crystal & symmetry & theory & result & experimental value \\
\hline
Na8Se3S & I4/mmm, No. 139 & r²SCAN & mass density 2.49 g/cc; energy above the lowest-energy combination of other phases 3 meV atom⁻¹; cohesive energy 2.86 eV/atom & - \\
SnNi2Lu6 & Immm, No. 71 & r²SCAN & mass density 10.17 g/cc; cohesive energy 4.71 eV/atom; total density of states (TDOS) at E_F 0.64 per eV per atom & - \\
CaCs3F5 & Immm, No. 71 & r²SCAN & mass density 4.28 g/cc; energy above the lowest-energy combination of other phases 19 meV atom⁻¹; cohesive energy 4.28 eV/atom & - \\
CdKSb3O6 & R3, No. 146 & r²SCAN & mass density 4.57 g/cc; energy above the lowest-energy combination of other phases 198 meV atom⁻¹; cohesive energy 3.71 eV/atom & - \\
Ga5Ni & I4/mcm, No. 140 & r²SCAN & mass density 7.16 g/cc; cohesive energy 3.29 eV/atom; total density of states (TDOS) at E_F 0.21 per eV per atom & - \\
Mn3Co2CdO8 & C2/m, No. 12 & r²SCAN & mass density 5.67 g/cc; energy above the lowest-energy combination of other phases 71 meV atom⁻¹; cohesive energy 4.74 eV/atom & - \\
Pt7Ir2B & P-6m2, No. 187 & r²SCAN & mass density 20.49 g/cc; cohesive energy 6.07 eV/atom; total density of states (TDOS) at E_F 1.39 per eV per atom & - \\
Zr2TeSe & R3m, No. 160 & r²SCAN & mass density 7.24 g/cc; energy above the lowest-energy combination of other phases 217 meV atom⁻¹; cohesive energy 5.12 eV/atom; total density of states (TDOS) at E_F 0.51 per eV per atom & - \\
Tl2MnH4P4O16 & C2/m, No. 12 & r2SCAN+U & mass density 3.92 g/cc; energy above the lowest-energy combination of other phases 88 meV atom⁻¹; total density of states (TDOS) at E_F 0.15 per eV per atom & - \\
ThMn12-type titanium beryllide & - & r²SCAN & mass density 2.33 g/cc; energy above the lowest-energy combination of other phases -2 meV atom⁻¹; cohesive energy 4.02 eV/atom; total density of states (TDOS) at E_F 0.22 per eV per atom & density 2.288 g/cm³ (X-ray density) \\
Mn2LiAsO6 & R3, No. 146 & r2SCAN+U & mass density 5.07 g/cc; energy above the lowest-energy combination of other phases 156 meV atom⁻¹ & - \\
CuNaSb2S4 & Pmn21, No. 31 & r2SCAN+rVV10 & mass density 4.10 g/cc; cohesive energy 3.41 eV/atom & - \\
Li2PdTe2 & P-3m1 & r2SCAN+rVV10 & mass density 5.72 g/cc; energy above the lowest-energy combination of other phases 281 meV atom⁻¹; cohesive energy 3.11 eV/atom & - \\
CuSrLiI4 & Pnma, No. 62 & r2SCAN+rVV10 & mass density 4.33 g/cc; cohesive energy 3.14 eV/atom & - \\
Ga4CoTi5 & P4/mmm, No. 123 & r²SCAN & mass density 6.38 g/cc; energy above the lowest-energy combination of other phases 44 meV atom⁻¹; cohesive energy 4.42 eV/atom; total density of states (TDOS) at E_F 0.63 per eV per atom & - \\
Rb4N5S2(N3) & Pmm2 & r2SCAN+rVV10 & mass density 2.71 g/cc; energy above the lowest-energy combination of other phases 198 meV atom⁻¹; cohesive energy 3.77 eV/atom & - \\
TiNi6Ge & P4/mmm & r²SCAN & mass density 8.76 g/cc; energy above the lowest-energy combination of other phases 2 meV atom⁻¹; cohesive energy 4.91 eV/atom; total density of states (TDOS) at E_F 0.33 per eV per atom & - \\
Mn2ZnCa3N4 & P3m1, No. 156 & r2SCAN+rVV10 & mass density 4.25 g/cc; cohesive energy 4.21 eV/atom; total density of states (TDOS) at E_F 0.063 per eV per atom & - \\
vanadium antimonate & I41/a, No. 88 & r²SCAN & mass density 5.46 g/cc; cohesive energy 5.07 eV/atom & VSbO4 (P42/mnm): density 5980 kg/m³ \\
Tm2AlSi2 & Immm & r²SCAN & mass density 7.21 g/cc; energy above the lowest-energy combination of other phases -15 meV atom⁻¹; total density of states (TDOS) at E_F 0.46 per eV per atom & - \\
Ir2Nb & Immm, No. 71 & r²SCAN & mass density 17.25 g/cc; cohesive energy 7.33 eV/atom; total density of states (TDOS) at E_F 0.808 per eV per atom & - \\
Gd4C2NF & R-3m, No. 166 & r²SCAN & mass density 8.52 g/cc; energy above the lowest-energy combination of other phases 27 meV atom⁻¹; cohesive energy 6.00 eV/atom; total density of states (TDOS) at E_F 0.04 per eV per atom & - \\
TiAcO3 & R-3m, No. 166 & r2SCAN+U & mass density 8.23 g/cc; energy above the lowest-energy combination of other phases 39 meV atom⁻¹ & - \\
FeZn3Se3S & Pmm2, No. 25 & HSE & mass density 4.80 g/cc & - \\